Simulation summary

r2SCAN+rVV10 gives goethite (FeO(OH)) [Pnma] a total spin moment of 0.00 μB/formula unit.